{"compound": "Ni₇Al₁₂ intermetallic", "space_group": "P1̄, No. 2", "method": "r2SCAN", "Bader volume averaged over Ni sites [Å3]": 21.7, "Bader volume averaged over Al sites [Å3]": 8.0}
{"compound": "Ti₃ZnC (titanium zinc carbide)", "space_group": "Pm3̄m, No. 221", "method": "r2SCAN", "Bader volume averaged over Ti sites [Å3]": 11.2, "Bader volume averaged over Zn sites [Å3]": 23.8, "Bader volume averaged over C sites [Å3]": 13.9}
{"compound": "MnVI6", "space_group": "C2/m", "method": "r2SCAN+U+rVV10", "Bader volume averaged over Mn sites [Å3]": 12.6, "Bader volume averaged over V sites [Å3]": 11.4, "Bader volume averaged over I sites [Å3]": 43.2}
{"compound": "Ti₂PtC (titanium platinum carbide)", "space_group": "R3̄m, No. 166", "method": "r2SCAN", "Bader volume averaged over Ti sites [Å3]": 8.9, "Bader volume averaged over Pt sites [Å3]": 22.2, "Bader volume averaged over C sites [Å3]": 12.3}